First-principles data

Si44C24N32 glass (at.%, density 2.489 g/cm³) by r2SCAN+rVV10 (remark: a learned potential made the glass) => Cahill-Pohl minimum thermal conductivity at 300 K 1.5 W/(m K), Cahill-Pohl minimum thermal conductivity at high temperature 2.1 W/(m K), longitudinal speed of sound 9.37 km/s, transverse speed of sound 5.75 km/s
orthorhombic Bi3Rh [Pnma, orthorhombic] by r2SCAN+rVV10 => volume 26.9 Å³ per atom
cubic BaZrO3 [Pm-3m], Al on Zr's site by HSE06 => transition level above valence band (+2/+1) 0.36 eV, transition level below conduction band (+2/+1) 4.33 eV, transition level above valence band (+1/-1) 0.95 eV, transition level below conduction band (+1/-1) 3.74 eV
monoclinic GdS2 [P2_1/c, monoclinic], 300 K by r²SCAN => lattice thermal conductivity within one 100 nm grain (a) 1.8 W/(m K), lattice thermal conductivity within one 100 nm grain (b) 2.3 W/(m K), lattice thermal conductivity within one 100 nm grain (c) 2.1 W/(m K)
tetragonal AgAsCuO4 [I-4, tetragonal] by r²SCAN => largest spin moment on one atom 0.660 μB
orthorhombic B2CrTi [Amm2, orthorhombic] by r²SCAN => bulk modulus 262 GPa
MgFe2RuC [P4/mmm] by r²SCAN => interband ε2 (3 eV) 15, interband ε2 (5 eV) 7.5
rhombohedral AgO3Ta [R-3, rhombohedral] by r2SCAN shifted to the HSE06 gap => refractive index at 589 nm (across c) 2.17, refractive index at 589 nm (along c) 2.13
Ti2C (110)/RbLuSe2 (10-14) interface by r2SCAN+rVV10 => shortest distance across 2.35 Å, interface dipole 0.95 eV
B2 RuV, neutral Ru vacancy (Vac_{Ru}), ruthenium-rich environment by r²SCAN => unrelaxed formation energy 2.30 eV, change of net moment -1.2 μB
orthorhombic BaIn2Sn6 [Immm, orthorhombic] by r²SCAN => mean Bader basin volume (Ba) 31.3 Å³, mean Bader basin volume (In) 28.1 Å³, mean Bader basin volume (Sn) 33.7 Å³
CaWO4 [I41/a] by r²SCAN => band edge's slope at 300 K (conduction edge at a fixed lattice) -0.54 meV/K, band edge's zero point shift (conduction edge at a fixed lattice) -385 meV, band edge's shift at 300 K (conduction edge at a fixed lattice) -467 meV
P63/mmc Er(10-10) on P63mc MoN(10-10) by r2SCAN+rVV10 => work of separation 3.79 J/m², shortest distance across 2.15 Å, contact potential -0.848 eV
monoclinic K2S6Sc2U [C2/m, monoclinic] by r2SCAN+rVV10 => mean electron effective mass 19.00 electron masses
tetragonal GdSn2Zn [P4/nmm, tetragonal] by r²SCAN => resistivity times mean free path along worst axis 24.1 ×10⁻¹⁶ Ω m²
orthorhombic GaNiY [Pnma, orthorhombic] by r²SCAN => resistivity at 300 K (a) 45 μΩ cm, resistivity at 300 K (b) 39 μΩ cm, resistivity at 300 K (c) 73 μΩ cm